Calculated properties

- Co₃Cu₃Sn₂ (space group Pmm2): GGA-PBEsol volume of the unit cell 103.2 Å³, number of formula units Z 1
- PtCoGeSi (space group P4mm): DFT-LDA unit cell volume (Z = 1) 52.85 Å³
- Mg₅S₂SeTe₂ (space group C2/m): MACE-MPA-0 (machine-learned potential) conventional cell volume 441.1 Å³, number of formula units Z 2, volume per atom 22.05 Å³
- β-disilver telluride (space group P2₁/c): r²SCAN volume of the conventional unit cell 276.6 Å³, number of atoms in the cell 12